MACE-MPA-0+D3(BJ) (machine-learned potential) gives rhombohedral ScIn2GaO6 [R3] a cell volume V (hexagonal axes) of 355.8 Å³ and a number of formula units Z of 3.
DFT-HSE06 predicts that Pb2Hg2S3Te [Amm2] has a volume of the unit cell (16 atoms) of 501.0 Å³.
DFT-r2SCAN predicts that MgPd11P2 [P4/mmm] has a unit cell volume of 210.1 Å³ and a number of atoms in the cell of 14.
SevenNet-l3i5 (machine-learned potential) predicts that Pd3CuAu2In6 [R-3] has a volume of the unit cell (hexagonal axes) of 775.4 Å³ and a number of atoms in the cell of 36.
MACE-MPA-0 (machine-learned potential) gives tetragonal Mn2ZnO4 [I4_1/a] (remark: not the ground state) a volume of the conventional unit cell (Z = 4) of 318.2 Å³.
PET-OMat-S (machine-learned potential) predicts that tetragonal FeMn2CGa [P4/mmm] has a cell volume (Z = 1) of 54.49 Å³.
DFT-r2SCAN gives GeSiO4 [F-43m] a cell volume of 455.7 Å³ and a number of formula units Z of 4.
MS-PBEl predicts that orthorhombic PbCdSn2Se4 [Pmmm] has a conventional cell volume of 214.8 Å³ and a number of atoms in the cell of 8.
DFT-r2SCAN predicts that ScAgHfSe4 [Imma] has a unit cell volume (Z = 4) of 701.1 Å³.
r²SCAN+U predicts that CoFeF6 [P21/c] has a volume of the unit cell (Z = 2) of 198.6 Å³ and a volume per atom of 12.41 Å³.
DFT-PBEsol gives TlSe-type InTlTe2 [I4/mcm] a unit cell volume of 468.7 Å³, a number of formula units Z of 4 and a volume per atom of 29.29 Å³.
PET-MAD-S 1.6 (machine-learned potential) gives In3Al2N4As [Imm2] a volume of the unit cell of 306.1 Å³, a number of formula units Z of 2 and a volume per atom of 15.31 Å³.